With r²SCAN+U, we obtain for Lu1 Mg1 O6 V2 (space group P1, No. 1) a unit-cell volume of 106.6 Å³ and a number of atoms in the cell of 10.
Calculations on Ca1 In2 Te4 (space group I-42m, No. 121) with r²SCAN+rVV10 yield a conventional cell volume (14 atoms) of 542.4 Å³.
With r²SCAN, we obtain for Fe1 Hf1 P1 (space group Pnma, No. 62) a cell volume V of 168.6 Å³ and a number of formula units Z of 4.
Calculations on Ba1 H1 Li1 Se1 (space group P4/nmm, No. 129) with mBEEF yield a cell volume V of 189.8 Å³ and a number of formula units Z of 2.
Calculations on Ga2 Hf1 Ni4 Sb2 Zr3 (space group C2, No. 5) with r²SCAN yield a unit cell volume of 429.5 Å³ and a number of formula units Z of 2.
Calculations on C2 N2 Nb1 V3 (space group Pmm2, No. 25) with PBEsol yield a conventional cell volume (8 atoms) of 74.21 Å³.
With PET-OMAD-S+D3(BJ) (machine-learned potential), we obtain for Al3NPAs (space group P3m1) a unit cell volume (6 atoms) of 102.6 Å³.
Calculations on NaPd3AsP5 (space group C2/c) with PBEsol yield a unit-cell volume of 1371 Å³ and a number of atoms in the cell of 80.
Calculations on Al1 Re2 (space group I4/mmm, No. 139) with PBE+D3 yield a cell volume of 84.60 Å³ and a number of formula units Z of 2.
With r²SCAN+rVV10, we obtain for La1 Lu1 Se3 (space group Cmcm, No. 63) a unit cell volume (20 atoms) of 527.6 Å³.
With PET-OMat-S (machine-learned potential), we obtain for Al2 N2 Ta1 Ti3 (space group P-6m2, No. 187) a volume of the unit cell of 215.9 Å³ and a number of formula units Z of 2.
Calculations on cubic perovskite NdCoO3 with PBE yield a unit cell volume (Z = 1) of 54.40 Å³.
Calculations on Li2WO3(TeO3) (space group P21/c) with rev-vdW-DF2 yield a cell volume (40 atoms) of 487.2 Å³.
Calculations on Ca1 Cs1 F6 Sc1 (space group P-6, No. 174) with PET-MAD-S 1.6 (machine-learned potential) yield a cell volume V of 123.7 Å³ and a number of atoms in the cell of 9.
With PET-OMAD-S (machine-learned potential), we obtain for Sn4Si3C (space group P3m1) a cell volume (8 atoms) of 191.8 Å³.
With WC, we obtain for CsCl-type AgCl a conventional cell volume of 37.07 Å³ and a number of formula units Z of 1.
With HISS, we obtain for Pt4 Ta1 V3 (space group I4/mmm, No. 139) a unit-cell volume of 230.8 Å³ and a number of formula units Z of 2.
Calculations on Ni1 P2 Se7 (space group P-3m1, No. 164) with r²SCAN+rVV10 yield a conventional cell volume (10 atoms) of 199.7 Å³ and a volume per atom of 19.97 Å³.
Calculations on Hg5 Se4 Te1 (space group I-4m2, No. 119) with Stillinger-Weber (force field) yield a unit cell volume (20 atoms) of 584.0 Å³.
Calculations on Al1 Ga2 V1 (space group I4/mmm, No. 139) with r²SCAN+rVV10 yield a conventional cell volume of 113.0 Å³ and a number of atoms in the cell of 8.
Calculations on B6 Sr1 (space group Pm-3m, No. 221) with PBEsol yield a cell volume V (7 atoms) of 72.82 Å³ and a volume per atom of 10.40 Å³.
Calculations on Mo2 Ni1 Pt3 (space group Cm, No. 8) with r²SCAN yield a unit cell volume (12 atoms) of 173.3 Å³.
With LDA, we obtain for Ga2 Mg1 N4 Si1 (space group I-42m, No. 121) a unit cell volume of 170.6 Å³ and a number of atoms in the cell of 16.
Calculations on Mn2GeBr6 (space group C2/m) with rVV10 yield a conventional cell volume of 504.9 Å³ and a number of formula units Z of 2.
Calculations on Sr4InGa5Si2 (space group Imm2) with GAM yield a unit cell volume of 650.5 Å³, a number of formula units Z of 2 and a volume per atom of 27.10 Å³.
Calculations on Ca1 Rh3 Sr1 Zn1 (space group R3m, No. 160) with LDA yield a volume of the conventional unit cell (hexagonal axes, 18 atoms) of 313.2 Å³ and a volume per atom of 17.40 Å³.
Calculations on Ga1 Rh3 (space group Fmmm, No. 69) with r²SCAN yield a volume of the conventional unit cell (16 atoms) of 219.8 Å³.
With r²SCAN+rVV10, we obtain for Au2 Ca6 Cs2 Pb1 Sb3 (space group P4mm, No. 99) a conventional cell volume (14 atoms) of 459.5 Å³ and a volume per atom of 32.82 Å³.
Calculations on AlB2-type NbB2 (space group P6/mmm, No. 191) with SCAN yield a cell volume of 27.46 Å³ and a number of atoms in the cell of 3.
With PBEsol, we obtain for Ca2 Fe1 Hf1 O6 (space group Fm-3m, No. 225) a volume of the unit cell (Z = 4) of 458.6 Å³ and a volume per atom of 11.46 Å³.
With PBE, we obtain for Cl5 Lu2 S1 Tl1 (space group P-1, No. 2) a volume of the unit cell of 590.4 Å³ and a number of formula units Z of 2.
With r²SCAN+rVV10, we obtain for At2 Ba2 Hg1 O2 (space group C2/m, No. 12) a cell volume (14 atoms) of 418.0 Å³.